Fr2MoCuI6 [Fm-3m], at a pressure of 0.5 GPa | DFT-HSE06 (remark: not the ground state) | volume: 37.9 Å^3/atom
cubic vacancy-ordered double perovskite Rb2TeI6 | DFT-PBE | volume: 47.1 Å^3/atom